Computed values

Calculations on monoclinic Rh<sub>2</sub>IrAl<sub>8</sub> (#8) with r²SCAN yield a D(E<sub>F</sub>) of 0.30 per eV per atom.
With r²SCAN, we obtain for orthorhombic TmAsS (#62) a D(E<sub>F</sub>) of 0.009 per eV per atom.
With r²SCAN, we obtain for monoclinic Ba<sub>7</sub>Pd<sub>5</sub> (#12) a D(E<sub>F</sub>) of 0.50 per eV per atom.
Calculations on tetragonal YFe<sub>4</sub>Ge<sub>6</sub> (#121) with r²SCAN yield a D(E<sub>F</sub>) of 0.093 per eV per atom.
Calculations on orthorhombic Sc<sub>2</sub>Mg<sub>3</sub>Fe<sub>2</sub> (#65) with r²SCAN yield a D(E<sub>F</sub>) of 0.42 per eV per atom.
With r²SCAN+rVV10, we obtain for triclinic Nb<sub>3</sub>Ir<sub>2</sub>Se<sub>10</sub> (#2) a D(E<sub>F</sub>) of 0.30 per eV per atom.
Calculations on rhombohedral SrGe<sub>2</sub>As<sub>2</sub> (#166) with r²SCAN+rVV10 yield a D(E<sub>F</sub>) of 0.015 per eV per atom.
Calculations on YIr2GaB (Cmcm) with r²SCAN yield a D(E<sub>F</sub>) of 0.39 per eV per atom.
Calculations on tetragonal CoRu<sub>2</sub>B<sub>2</sub> (#127) with r²SCAN yield a D(E<sub>F</sub>) of 0.52 per eV per atom.
With r²SCAN, we obtain for tetragonal Mg<sub>5</sub>ZrAg<sub>4</sub> (#123) a D(E<sub>F</sub>) of 0.37 per eV per atom.
Calculations on monoclinic Y<sub>3</sub>Fe<sub>4</sub>Ge<sub>4</sub> (#12) with r²SCAN yield a D(E<sub>F</sub>) of 0.46 per eV per atom.
Calculations on tetragonal Ni<sub>2</sub>B (dinickel boride) (#140) with r²SCAN yield a D(E<sub>F</sub>) of 0.57 per eV per atom.
Calculations on monoclinic CrNb<sub>2</sub>Se<sub>2</sub>S<sub>4</sub> (#6) with r²SCAN+rVV10 yield a D(E<sub>F</sub>) of 0.26 per eV per atom.
With r²SCAN+rVV10, we obtain for orthorhombic Ba<sub>2</sub>GeTe<sub>5</sub> (#62) a D(E<sub>F</sub>) of 0.13 per eV per atom.
Calculations on orthorhombic Sr<sub>2</sub>Au<sub>3</sub>Zn (#69) with r²SCAN yield a D(E<sub>F</sub>) of 0.52 per eV per atom.
Calculations on orthorhombic Sn<sub>5</sub>SbSe<sub>7</sub> (#63) with r²SCAN+rVV10 yield a D(E<sub>F</sub>) of 0.36 per eV per atom.
Calculations on monoclinic La<sub>8</sub>Rh<sub>3</sub>Ir (#8) with r²SCAN yield a D(E<sub>F</sub>) of 0.93 per eV per atom.
With r²SCAN, we obtain for orthorhombic Ti<sub>5</sub>Bi<sub>2</sub>As<sub>2</sub> (#64) a D(E<sub>F</sub>) of 0.63 per eV per atom.
Calculations on PdPt2Au8 (C2/m) with r²SCAN yield a D(E<sub>F</sub>) of 0.29 per eV per atom.
Calculations on hexagonal perovskite NaBa<sub>3</sub>Ru<sub>2</sub>O<sub>9</sub> with r²SCAN yield a D(E<sub>F</sub>) of 0.31 per eV per atom.
With r²SCAN, we obtain for monoclinic Zr<sub>4</sub>Ir<sub>3</sub>Pt (#6) a D(E<sub>F</sub>) of 0.74 per eV per atom.
With r²SCAN, we obtain for tetragonal La<sub>2</sub>RuPd<sub>3</sub>As<sub>4</sub> (#115) a D(E<sub>F</sub>) of 0.31 per eV per atom.
Calculations on tetragonal ordered CaAu<sub>2</sub>Ga<sub>1.5</sub>Al<sub>0.5</sub> (#115) with r²SCAN yield a D(E<sub>F</sub>) of 0.37 per eV per atom.
Calculations on MgInSn4 (P21/c) with r²SCAN yield a D(E<sub>F</sub>) of 0.46 per eV per atom.
With r²SCAN, we obtain for V6WRh (Cmmm) a D(E<sub>F</sub>) of 0.79 per eV per atom.
With r²SCAN, we obtain for orthorhombic ordered Hf<sub>1.5</sub>Zr<sub>0.5</sub>Ni (#42) a D(E<sub>F</sub>) of 0.74 per eV per atom.
With r²SCAN+rVV10, we obtain for Y3BBi (Pm-3m) a D(E<sub>F</sub>) of 0.53 per eV per atom.
With r²SCAN, we obtain for rhombohedral Ta<sub>5</sub>W<sub>2</sub> (#166) a D(E<sub>F</sub>) of 0.94 per eV per atom.
With r²SCAN, we obtain for tetragonal Sc<sub>5</sub>RhAl<sub>4</sub> (#123) a D(E<sub>F</sub>) of 0.43 per eV per atom.
Calculations on CoIr4Ga3 (I4/mmm) with r²SCAN yield a D(E<sub>F</sub>) of 0.18 per eV per atom.
With r²SCAN, we obtain for HfTa2B6 (P6/mmm) a D(E<sub>F</sub>) of 0.24 per eV per atom.
With r²SCAN, we obtain for tetragonal ordered YMg<sub>0.8</sub>Zn<sub>0.2</sub> (#123) a D(E<sub>F</sub>) of 0.85 per eV per atom.